Computed values

compound & space group & case & method & result \\
\hline
MgAgF5 & C2/c, no. 15 & wavelength: 193 & HSE06 with independent particles, at long wavelengths & HSE06 independent-particle refractive index in the long-wavelength limit 1.64; static birefringence Δn (HSE06, IPA) 0.316 \\
Sn4AgRu & I422, no. 97 & - & r²SCAN+rVV10 & cell volume per atom 20.6 Å³/atom \\